Formula & Symmetry & Functional & Result \\
\hline
monoclinic cesium hydrogen sulfate & - & r²SCAN & nearest neighbours (H–O) 1.01 Å; nearest neighbours (S–O) 1.44 Å; nearest neighbours (Cs–O) 3.13 Å \\
GaTiHfC & P-3m1 & r²SCAN & nearest neighbours (Ti–C) 2.15 Å; nearest neighbours (Hf–C) 2.23 Å; nearest neighbours (Ti–Ga) 2.83 Å \\
AgMgEr & P-62m & r²SCAN & nearest neighbours (Mg–Ag) 2.78 Å; nearest neighbours (Er–Ag) 3.08 Å \\
schreibersite (NiFe$_2$P) & - & r²SCAN & nearest neighbours (Fe–P) 2.23 Å; nearest neighbours (Ni–P) 2.28 Å \\
InBa$_2$Ge & Amm2 & r²SCAN & nearest neighbours (In–Ge) 2.84 Å; nearest neighbours (Ba–Ge) 3.54 Å; nearest neighbours (Ba–In) 3.58 Å \\
C8H20AlNO & P-1 & r2SCAN+rVV10 & nearest neighbours (H–C) 1.09 Å; nearest neighbours (N–O) 1.46 Å; nearest neighbours (Al–O) 1.86 Å \\
ThRb$_2$Br$_2$Cl$_4$ & I4/mmm & r2SCAN+rVV10 & nearest neighbours (Th–Cl) 2.66 Å; nearest neighbours (Th–Br) 2.84 Å; nearest neighbours (Rb–Br) 3.72 Å \\
UAgK$_2$Se$_4$ & P2/m & r2SCAN+rVV10 & nearest neighbours (U–Se) 2.69 Å; nearest neighbours (Ag–Se) 2.79 Å; nearest neighbours (K–Se) 3.21 Å \\